LDA run on Ca4Ni4Si3Ge (R3) finished: unit-cell volume (hexagonal axes) = 653.5 Å³, number of formula units Z = 3